Computed values

Mg₃Ir₄Ga₄ in Immm by DFT-r2SCAN -> L* (CIELAB colour) 80, redness (a*) -1, b* (CIELAB color) 2, metric chroma C*_ab 2
Cs4Br3Cl in Cmmm by r²SCAN+rVV10 -> electron DOS mass m_de 0.39 m_0, effective density of states for electrons at T = 300 K 6.1e+18 per cm³, energy difference between the first and second conduction bands 0.38 eV, hole effective mass 5.7 m_0, m_h* (DOS) 14 m_0, effective DOS N_v (T = 300 K) 1.4e+21 per cm³
Pd₃Sn₂S₂ in I2₁3, neutral Sn_S, supercell of 28 atoms by MVS -> mean density of states in a window of roughly ±0.4 eV centred on E_F 0.332 states/eV per atom
Y₂Mo₄O₁₅ in P2₁/c, at the r2SCAN geometry by DD-r²SCANH with spin-orbit coupling -> calculated smallest direct band-gap energy E_g,dir 6.26 eV
CaCu₂O₄ in I4₁/a, Fe_Cu by r²SCAN with HSE06 band edges -> (+/0) CTL above the VBM 1.62 eV
Sc₂TiCu in P4/mmm by DFT-r2SCAN -> average titanium spin moment with its induced spin polarisation included 2.34 μB
Ba₂AlGeP in P2₁/m by r²SCAN+rVV10 -> absolute value of the nuclear quadrupole coupling constant of germanium 10.1 MHz, highest nuclear quadrupole resonance frequency of germanium 1.57 MHz, principal component of the electric field gradient at the phosphorus site -3.45 ×10²¹ V/m², quadrupole asymmetry parameter for phosphorus 0.33
MgPdO₃ in P6₃/mmc by r²SCANh -> calculated E_gap 2.6 eV
Cd2SnGeP4 in I-4 by HSE06 with spin–orbit coupling -> intrinsic carrier density at 900 K 2.3e+15 per cm³
Ca₂RhSbO₆ in P2₁/c, temp. 300 K by DFT-r2SCAN -> κ_L along a in a single 100 nm grain 4.8 W/(m K), lattice thermal conductivity κ_L of an individual 100 nm crystallite along the b axis 5.0 W/(m K), intragranular κ_lat along the c axis (grain size 100 nm) 4.5 W/(m K)
ZrNb₂Sb in Cmcm by DFT-r2SCAN -> absolute value of the nuclear quadrupole coupling constant of antimony 17.3 MHz, highest nuclear quadrupole resonance frequency of antimony 4.66 MHz
ZrTiPt in Amm2 by DFT-r2SCAN -> net magnetization 0.0 μB per atom
thorium monosulphide (ThS) in Fm3̄m by DFT-r2SCAN -> plasma frequency 5.76 eV, Fermi velocity v_F (rms) 7.00 ×10⁵ m/s, λ × ρ_0 10.8 ×10⁻¹⁶ Ω m²
Ni₅GaP₂ in Immm by DFT-r2SCAN -> electronic density of states at the Fermi level N(E_F) 0.55 per eV per atom
SrCaPd2Au8 in Imm2 by DFT-r2SCAN -> bulk modulus K 113 GPa
RbSc₅Te₈ in C2/m by r²SCAN+rVV10 -> 1D u_rms(Rb) at 0 K 0.072 Å, 1D u_rms(Sc) at 0 K 0.050 Å, 1D u_rms(Te) at 0 K 0.040 Å